Calculated properties

Q: What does r2SCAN+rVV10 give for ReO2Cl3 (space group Pnnm)?
A: The formation energy from the elements is -1.2 eV/atom.